DFT results

rhombohedral AsInTeZn (space group R3m, #160) by HSE06 with spin-orbit coupling where it matters, averaged at 300 K, over all directions → mean hole mass in HSE06 0.49 mₑ